Within r2SCAN+rVV10, PtSBr2 (P-1) is found to have an energy above the convex hull of 89 meV/atom, a cohesive energy of the solid of 3.32 eV per atom, a crystallographic density Dx of 6.31 g/cm³ and a formation energy E_f calculated with spin–orbit coupling (SOC) of -0.258 eV per atom.